Simulation summary

We ran GGA-PBEsol on Ti (Fm-3m) and found that its cell volume (4 atoms) is 66.52 Å³. When Pb2SrCl6 (I4/mmm, no. 139) is calculated with GGA-PBE, the unit-cell volume is 621.8 Å³ and the number of atoms in the cell is 18. When InGaSSe (Cm, no. 8) is calculated with PBE+D3(BJ), the cell volume (16 atoms) is 403.4 Å³. When Pb2PtHfSn2O12 (P2/c, no. 13) is calculated with r2SCAN+rVV10, the unit-cell volume (Z = 2) is 441.4 Å³. When MgHf2Pt4Zn (R-3m) is calculated with HSE06 hybrid DFT, the cell volume (hexagonal axes, 24 atoms) is 401.0 Å³. When InGaSSe2 (R3m, no. 160) is calculated with optB88-vdW, the cell volume V (hexagonal axes, 15 atoms) is 378.9 Å³. When Rb3Pt4Tl2In (Cmmm, no. 65) is calculated with r2SCAN meta-GGA, the cell volume (20 atoms) is 585.4 Å³ and the volume per atom is 29.27 Å³. We ran GGA-PBEsol on Ta3GaC2 (P6_3/mmc, no. 194) and found that its unit cell volume is 155.2 Å³ and its number of formula units Z is 2.